Computed values

When a neutral Hf-site vacancy in Hf₂TiO₆ (hafnium titanium oxide) (No. 136) is calculated with r2SCAN, the M_tot(with vacancy) − M_tot(pristine) is 0.00 Bohr magnetons.

When a neutral Ga vacancy in Sc2GaTe (Cmcm) is calculated with r2SCAN+rVV10, the M_tot(with vacancy) − M_tot(pristine) is 1.96 Bohr magnetons.

When a neutral In-site vacancy in In₄AsTe₃ (No. 139) is calculated with r2SCAN+rVV10, the M_tot(with vacancy) − M_tot(pristine) is 0.00 Bohr magnetons.

When a neutral N-site vacancy in PrCrThN₃ (praseodymium chromium thorium nitride) (No. 44) is calculated with r2SCAN+rVV10 (remark: 4f moments left out), the M_tot(with vacancy) − M_tot(pristine) is 1.5 Bohr magnetons.

We ran r2SCAN on a neutral O-site vacancy in Tl₄Ru₄O₁₃ (thallium ruthenium oxide) (No. 51) and found that its M_tot(with vacancy) − M_tot(pristine) is 0.23 Bohr magnetons.